DFT (r2SCAN) run on TlLaO (P4/nmm) finished: ρλ figure of merit along the worst transport axis = 78.5 ×10⁻¹⁶ Ω m²
DFT (r2SCAN) run on Zn4MnS5 (P3m1) finished: calculated hydrostatic deformation potential of the lowest direct gap (dE/d ln V) = -2.89 eV, volume scaling exponent of the magnetic moment = 0.18, bulk modulus of elasticity = 74.1 GPa
DFT (r2SCAN) run on Y2Ni16Ga (R3m) finished: elastic constant C11 = 279 GPa, elastic constant C12 = 123 GPa, elastic constant C13 = 102 GPa, elastic constant C33 = 318 GPa, elastic constant C44 = 71.0 GPa, elastic constant C14 = -2.8 GPa
DFT (r2SCAN) run on VNi3Pt12 (P4/mmm) finished: V 3d PDOS per atom integrated over occupied states = 3.8, occupied V 3d band centre relative to E_F = -2.42 eV, Ni 3d PDOS per atom integrated over occupied states = 8.7, occupied Ni 3d band centre relative to E_F = -1.92 eV, Pt 5d PDOS per atom integrated over occupied states = 8.9, occupied Pt 5d band centre relative to E_F = -3.73 eV
DFT (r2SCAN) run on Pd2Te (Pnma) finished: elastic constant C11 = 167 GPa, elastic constant C12 = 75.6 GPa, elastic constant C13 = 102 GPa, elastic constant C22 = 126 GPa, elastic constant C23 = 98.6 GPa, elastic constant C33 = 183 GPa
r2SCAN with HSE06 band edges run on CaMg3(CO3)4 (R32), O vacancy, site 18f at 0.01 0.21 0.18 (remark: further charges may be stable) finished: full width at half maximum of the emission band at 300 K for electron capture at charge +2 = 1.13 eV
r2SCAN+rVV10 run on CaZrCl6 (C2/m) finished: effective mass of holes at an angle of 8° to [10−1] = 2.2 m₀, effective mass of holes at an angle of 7° to [101] = 5.2 m₀, m_h* (∥ b) = 9.1 m₀
MS2 run on ZrPd2Cd (Fm-3m) finished: E_form = -0.61 eV per atom
r2SCAN with HSE06's shift run on Pb0.48Te0.52O1.52 glass (remark: a learned potential made the glass) finished: calculated Tauc gap = 3.471 eV, refractive index at 633 nm = 2.161
GW (G0W0@r2SCAN) run on YScN2 (P4/mmm) finished: calculated minimum direct energy gap = 1.08 eV, spectral weight of the quasiparticle peak at the VBM = 0.73, QP renormalization factor Z_CBM = 0.77, calculated band-gap energy (incl. SOC) = 1.06 eV, calculated smallest same-k valence-to-conduction gap with SOC = 1.06 eV
hybrid DFT (HSE06) run on SnTaV3O12 (R3c) finished: calculated band gap = 4.03 eV
r2SCAN+rVV10 run on PtP2O6F2 (P-3) finished: mass-specific isochoric heat capacity at 298 K = 0.449 J g⁻¹ K⁻¹